Computed values

Formula; Space group; Method; Band-edge frequency ratio f_upper/f_lower of the first phononic bandgap calculated with r2SCAN (1 if no gap exists); E_ZPE (r2SCAN) [meV atom⁻¹]; Vibrational entropy S_vib at 298 K (r2SCAN) [J/(mol K)]
Ba2(O2)F2; C2/m; r2SCAN, harmonic; 2.58; 40.8; 182.4